At the DFT (PBEsol) level, Cu₆Sr₂P₅ (No. 139) shows a G of 57 GPa and an E of 146 GPa.
According to r2SCAN meta-GGA, Ni₇Sc₂ (No. 194) has a G of 76.1 GPa, an E of 199 GPa, a Poisson ratio (ν) of 0.31, a mass density of 7.24 g/cc, a hydrostatic bulk modulus of 170 GPa and an A^U of 0.12.